DFT results

* BaCeAgSe2S (Cmcm, orthorhombic): r2SCAN+rVV10 shifted to the HSE06 gap computed absorption edge offset above Eg 0.28 eV, photon energy at which the direct absorption coefficient reaches 10 μm⁻¹ 4.21 eV, α_dir(589 nm) 0.00 per μm, ideal solar cell efficiency η (thickness L = 0.5 μm, direct absorption) 5.2 %